Calculated properties

Ga3Zn2Ba3 [Cmcm] by r2SCAN meta-GGA → interband imaginary permittivity ε″ at 3 eV 13, interband imaginary permittivity ε″ at 5 eV 4.7